{"formula": "LuV2", "sg": "P6/mmm", "xc": "PBEsol+DMFT", "Sommerfeld coefficient γ [mJ/(mol K²)]": 10.356}
{"formula": "hexagonal AlW2TiC2", "sg": "P63/mmc, No. 194", "xc": "PBEsol+DMFT", "Sommerfeld coefficient γ [mJ/(mol K²)]": 6.588}
{"formula": "hcp Co", "sg": "P63/mmc, No. 194", "case": "(0001) facet, 13.9 Å thick layer", "xc": "PBEsol+DMFT", "Sommerfeld coefficient γ [mJ/(mol K²)]": 15.82}
{"formula": "tetragonal Sn2NiFeV2", "sg": "I-42d, No. 122", "case": "(110) facet, 4.1 Å thick layer", "xc": "PBEsol+DMFT", "Sommerfeld coefficient γ [mJ/(mol K²)]": 56.094}
{"formula": "VPd3", "sg": "P63/mmc", "case": "-0.75% biaxial strain in the (0001) plane", "xc": "PBEsol+DMFT", "Sommerfeld coefficient γ [mJ/(mol K²)]": 24.676}
{"formula": "tetragonal AlSnFe", "sg": "I4mm, No. 107", "xc": "PBEsol+DMFT", "Sommerfeld coefficient γ [mJ/(mol K²)]": 32.34}
{"formula": "rhombohedral V2Ti2C3N", "sg": "R-3m, No. 166", "case": "(11-20) facet, 5.9 Å thick layer", "xc": "PBEsol+DMFT", "Sommerfeld coefficient γ [mJ/(mol K²)]": 11.824}
{"formula": "monoclinic Cu5Rh", "sg": "P2/m, No. 10", "xc": "PBEsol+DMFT", "Sommerfeld coefficient γ [mJ/(mol K²)]": 7.572}